DFT (PBE) gives Ca3Zn3B2N6 (I4mm) a volume of the unit cell of 365.3 Å³ and a number of atoms in the cell of 28. BEEF-vdW predicts that BiCdPb3 (P21/m) has a volume of the unit cell (10 atoms) of 321.7 Å³ and a volume per atom of 32.17 Å³. r2SCAN+rVV10 gives Pd3Se8Ta2 (Pbam) a volume of the unit cell of 582.7 Å³, a number of atoms in the cell of 26 and a volume per atom of 22.41 Å³. DFT (r2SCAN) gives KCaZr2F11 (Immm) a volume of the unit cell of 458.7 Å³, a number of formula units Z of 2 and a volume per atom of 15.29 Å³.